{"compound": "BaSrIn2Al2Te8", "space_group": "P422", "method": "PET-MAD-S 1.6+D3(BJ) (machine-learned potential)", "formation energy [eV/atom]": -1.01}
{"compound": "TiCrC₂", "space_group": "P6₃/mmc, hexagonal", "method": "r2SCAN", "formation energy [eV/atom]": -0.43}
{"compound": "V₅B₆", "space_group": "Cmmm, orthorhombic", "method": "r2SCAN", "formation energy [eV/atom]": -0.89}
{"compound": "Cr2IrTe6", "space_group": "C2/m", "method": "r2SCAN+rVV10", "formation energy [eV/atom]": -0.32}
{"compound": "Mo(Se₁₋ₓSₓ)₂ (x = 0.25)", "space_group": "P6₃/mmc, hexagonal", "system": "substitutionally disordered alloy", "method": "r2SCAN+rVV10", "formation energy [eV/atom]": -0.81}
{"compound": "NiMoF₆", "space_group": "R3̄, rhombohedral", "method": "PBEsol", "formation energy [eV/atom]": -2.13}
{"compound": "MnTi₂S₆", "space_group": "C2/m, monoclinic", "method": "r2SCAN+rVV10", "formation energy [eV/atom]": -1.25}
{"compound": "Mg₃Ga₄Al₄", "space_group": "Immm, orthorhombic", "method": "r2SCAN", "formation energy [eV/atom]": -0.03}
{"compound": "RhAuCd₂In₂", "space_group": "P4mm, tetragonal", "system": "1/1 superlattice", "method": "r2SCAN", "formation energy [eV/atom]": -0.24}
{"compound": "cubic barium fluoride", "method": "HSEsol", "formation energy [eV/atom]": -4.07, "measured": "formation enthalpy -1207.6 kJ/mol (298 K)"}
{"compound": "strontium monogermanide (SrGe)", "space_group": "P2₁2₁2₁, orthorhombic", "method": "r2SCAN", "formation energy [eV/atom]": -0.66}
{"compound": "PbHgSn₂Se₄", "space_group": "Cccm, orthorhombic", "method": "r2SCAN", "formation energy [eV/atom]": -0.39}
{"compound": "neodymium ditelluride (NdTe₂)", "space_group": "P4/nmm, tetragonal", "method": "HSE06, corrected for spin-orbit coupling", "formation energy [eV/atom]": -1.45}
{"compound": "CeTcPO", "space_group": "P4/nmm, tetragonal", "method": "r2SCAN", "formation energy [eV/atom]": -2.11}
{"compound": "FrIn₃I₈", "space_group": "P3̄m1, trigonal", "method": "r2SCAN+rVV10", "formation energy [eV/atom]": -0.72}
{"compound": "C₂S₇Cl₆", "space_group": "P1̄, triclinic", "method": "r2SCAN+rVV10", "formation energy [eV/atom]": -0.12}
{"compound": "Hf3CN2", "space_group": "C2/m", "system": "C2/m order with 50% unlike pairs", "method": "PBEsol", "formation energy [eV/atom]": -1.71}
{"compound": "Ba3Bi2O7", "space_group": "I4/mmm", "method": "r2SCAN", "formation energy [eV/atom]": -2.12}
{"compound": "PaPuVO₆", "space_group": "P3̄1c, trigonal", "method": "r2SCAN", "formation energy [eV/atom]": -3.32}
{"compound": "Gd₅Y₃O₁₂", "space_group": "I2₁2₁2₁, orthorhombic", "method": "r2SCAN", "formation energy [eV/atom]": -3.78}
{"compound": "AgCuCoSn", "space_group": "Pmmm, orthorhombic", "method": "PET-OMat-S (machine-learned potential)", "formation energy [eV/atom]": 0.14}
{"compound": "LiScPdNi", "space_group": "F4̄3m, cubic", "method": "r2SCAN-L", "formation energy [eV/atom]": -0.43}
{"compound": "TaNb2O6", "space_group": "P42/mnm", "method": "r2SCAN", "formation energy [eV/atom]": -2.81}
{"compound": "Dy₂Co₁₂P₇", "space_group": "P6̄, hexagonal", "method": "r2SCAN", "formation energy [eV/atom]": -0.74}